Computed values

| compound | symmetry | method | result |
|---|---|---|---|
| Cs2SnBrCl3I2 | Fmm2, orthorhombic | PBEsol | maximum zone-centre phonon frequency ω_max of the modelled cell 273.4 1/cm; alloy formation enthalpy from the I4/mmm parent compounds Cs2SnBr4I2 and Cs2SnCl4I2 1.784 meV/atom |
| Tl4InBr3I2 | C2/m, monoclinic | r2SCAN | maximum zone-centre phonon frequency ω_max of the modelled cell 92.82 1/cm; alloy formation enthalpy from the C2/m parent compounds Tl5Br3I2 and In5Br3I2 1.318 meV/atom |